First-principles data

monoclinic TlSrVS₄ [P2₁/m] was studied in r2SCAN+rVV10 shifted to the HSE06 gap, where its calculated E_onset − Eg equals 0.26 eV, its threshold energy for direct absorption of 10 per micrometer equals 2.80 eV, its absorption coefficient at 589 nm from direct transitions equals 0.00 per μm and its ideal PCE at 0.5 μm absorber thickness (direct transitions only) equals 9.2 %. monoclinic CsYAs₂S₇ [C2] was studied in r2SCAN+rVV10 shifted to the HSE06 gap, where its calculated E_onset − Eg equals 0.30 eV, its threshold energy for direct absorption of 10 per micrometer equals 3.28 eV, its absorption coefficient at 589 nm from direct transitions equals 0.00 per μm and its ideal PCE at 0.5 μm absorber thickness (direct transitions only) equals 5.4 %. Within r2SCAN shifted to the HSE06 gap, CaRu2O6 [P-31m] is found to have a calculated E_onset − Eg of 0.16 eV, a threshold energy for direct absorption of 10 per micrometer of 2.57 eV, an absorption coefficient at 589 nm from direct transitions of 0.00 per μm and an ideal PCE at 0.5 μm absorber thickness (direct transitions only) of 11.3 %. Within r2SCAN+rVV10 shifted to the HSE06 gap, orthorhombic KAu₂SbS₄ [I222] is found to have a calculated E_onset − Eg of 0.64 eV, a threshold energy for direct absorption of 10 per micrometer of 2.59 eV, an absorption coefficient at 589 nm from direct transitions of 0.22 per μm and an ideal PCE at 0.5 μm absorber thickness (direct transitions only) of 13.1 %. triclinic Zn₃In₂O₆ [P1] was studied in r2SCAN shifted to the HSE06 gap, where its calculated E_onset − Eg equals 0.05 eV, its threshold energy for direct absorption of 10 per micrometer equals 3.62 eV, its absorption coefficient at 589 nm from direct transitions equals 0.00 per μm and its ideal PCE at 0.5 μm absorber thickness (direct transitions only) equals 12.3 %. Within r2SCAN shifted to the HSE06 gap + SOC, PbYCuS3 [Pnma] is found to have a calculated E_onset − Eg of 0.25 eV, a threshold energy for direct absorption of 10 per micrometer of 2.59 eV, an absorption coefficient at 589 nm from direct transitions of 0.00 per μm and an ideal PCE at 0.5 μm absorber thickness (direct transitions only) of 13.9 %. orthorhombic Fe₅Ge₃O₁₂ [Fdd2] was studied in r2SCAN+U shifted to the HSE06 gap, where its calculated E_onset − Eg equals 0.08 eV, its threshold energy for direct absorption of 10 per micrometer equals 1.75 eV, its absorption coefficient at 589 nm from direct transitions equals 0.00 per μm and its ideal PCE at 0.5 μm absorber thickness (direct transitions only) equals 15.6 %. C7H11CuI2N2 [C2/m] was studied in r2SCAN+rVV10 shifted to the HSE06 gap, where its calculated E_onset − Eg equals 0.59 eV, its threshold energy for direct absorption of 10 per micrometer equals 4.26 eV, its absorption coefficient at 589 nm from direct transitions equals 0.00 per μm and its ideal PCE at 0.5 μm absorber thickness (direct transitions only) equals 3.6 %. Within r2SCAN+U shifted to the HSE06 gap, tetragonal InGeMoO₆ [P4₂nm] is found to have a calculated E_onset − Eg of 0.34 eV, a threshold energy for direct absorption of 10 per micrometer of 3.31 eV, an absorption coefficient at 589 nm from direct transitions of 0.00 per μm and an ideal PCE at 0.5 μm absorber thickness (direct transitions only) of 8.5 %. orthorhombic LiTi₂N₃ [Immm] was studied in r2SCAN shifted to the HSE06 gap, where its calculated E_onset − Eg equals 0.85 eV, its threshold energy for direct absorption of 10 per micrometer equals 2.15 eV, its absorption coefficient at 589 nm from direct transitions equals 8.6 per μm and its ideal PCE at 0.5 μm absorber thickness (direct transitions only) equals 11.6 %. Within r2SCAN+rVV10 shifted to the HSE06 gap, orthorhombic BaHo₂Te₄ [Pnma] (remark: 4f levels left out) is found to have a calculated E_onset − Eg of 0.79 eV, a threshold energy for direct absorption of 10 per micrometer of 2.72 eV, an absorption coefficient at 589 nm from direct transitions of 0.94 per μm and an ideal PCE at 0.5 μm absorber thickness (direct transitions only) of 13.8 %. CsBeScTe3 [Cmcm] was studied in r2SCAN+rVV10 shifted to the HSE06 gap, where its calculated E_onset − Eg equals 0.08 eV, its threshold energy for direct absorption of 10 per micrometer equals 2.37 eV, its absorption coefficient at 589 nm from direct transitions equals 3.9 per μm and its ideal PCE at 0.5 μm absorber thickness (direct transitions only) equals 26.8 %.